DFT results

Q: What does r2SCAN give for orthorhombic HfV₂MoN₂ (space group Imm2)?
A: The formation energy is -0.87 eV/atom.